Simulation summary

formula & symmetry & case & theory & remark & result \\
\hline
In4As3P & P-43m & - & r²SCAN with spin–orbit coupling & The undoped crystal's own electrons and holes change the coefficient by 10 μV/K or more up to 10¹⁸ per cm³ at 600 K and up to 10¹⁹ at 900 K, and the second set's often at heavier doping and lower temperature too. Those values, of which some even have their sign reversed, hang on the gap, and on giving electrons and holes the same relaxation time. r2SCAN usually makes a gap too narrow. HSE06 gives these bands a gap of 0.57 eV & undoped Seebeck coefficient (300 K) -390 μV/K; undoped Seebeck coefficient (600 K) -190 μV/K; undoped Seebeck coefficient (900 K) -127 μV/K \\
C15H9BrMnN3O3 & P-1 & - & r²SCAN+rVV10 & - & field gradient Vzz (Mn) 4.28 ×10²¹ V/m²; field gradient's asymmetry (Mn) 0.49; quadrupole coupling size (Mn) 34.1 MHz; highest NQR line (Mn) 9.82 MHz; field gradient Vzz (Br) 26.4 ×10²¹ V/m²; field gradient's asymmetry (Br) 0.11 \\
PbS & Cmcm & temperature: 300, bands: hse06, doping: 19 & Boltzmann transport at a constant relaxation time (r²SCAN's bands fitted to HSE06's, with spin-orbit coupling) & - & Seebeck coefficient with 10¹⁹ holes per cm³ at 300 K from the bands alone 234 μV/K; conductivity mass with 10¹⁹ holes per cm³ at 300 K 0.23 mₑ; complexity factor with 10¹⁹ holes per cm³ at 300 K 4.2; peak power factor with holes at 300 K for 10 fs 14.2 μW/(cm K²); peak power factor with holes at 300 K for 10 fs along the best axis 25.6 μW/(cm K²); ratio of the best axis's peak power factor with holes at 300 K to the worst axis's at that doping 18.0 \\
Mo2CoAs3 & Pnma & - & r²SCAN+rVV10 & - & largest atomic moment 0.85 μB; magnetisation 0.00 T; size of the spin polarisation at Fermi level 0.00 %; lead of parallel spins over the best other order -8 meV per magnetic atom \\
Co5(TeO3)4Cl2 & C2/c & - & r²SCAN+U+rVV10 & - & energy above hull 4 meV/atom; density 5.20 g/cm³; formation energy with spin-orbit coupling -1.208 eV/atom \\
BaMgSn & P63/mmc & - & DFT-r2SCAN & - & volume 35 Å³ per atom \\
Zr6Ga2B & P-62m & - & DFT-r2SCAN & - & field gradient Vzz (Ga) 9.04 ×10²¹ V/m²; field gradient's asymmetry (Ga) 0.00; quadrupole coupling size (Ga) 37.4 MHz; highest NQR line (Ga) 18.7 MHz; field gradient Vzz (B) -0.92 ×10²¹ V/m²; field gradient's asymmetry (B) 0.00 \\
Zr3PdSb7 & Pnma & - & DFT-r2SCAN & - & states at the Fermi level 0.28 per eV per atom \\